Computed values

## RuPdZnGa (#47)
PBEsol+DMFT results
highest long-lived on-site d-electron moment in the paramagnetic (PM) phase: 0.086 μB
largest equal-time local magnetic moment of any d shell: 1.405 μB
QP mass enhancement: 1.165

## Na2LiVF6 (P21/c)
r2SCAN+U results
convex hull distance ΔE<sub>hull</sub>: 3 meV atom⁻¹
calculated density: 3.26 g/cm^3

## TiPd<sub>2</sub>Pt (#63)
r2SCAN results
density of states at the Fermi energy including spin-orbit interaction: 0.29 per eV per atom

## ZnInGaTeSe<sub>3</sub> (#1)
r2SCAN with spin–orbit coupling results
intrinsic thermopower along the most conductive direction at 900 K: -386 uV/K
Seebeck coefficient α without doping (second most conductive axis, T = 900 K): -729 uV/K
undoped Seebeck coefficient along the third-best conducting direction at 900 K: -607 uV/K